DFT results

Within r2SCAN+rVV10, RbBi2IF6 (space group C2/m) is found to have a formation energy of -2.46 eV per atom.